DFT results

When Mg$_3$Ag$_2$Au$_2$ (C2/m) is calculated with DFT-r2SCAN, the interband part of Im ε(ω) at a photon energy of 3 eV is 4.3 and the interband part of Im ε(ω) at a photon energy of 5 eV is 3.2.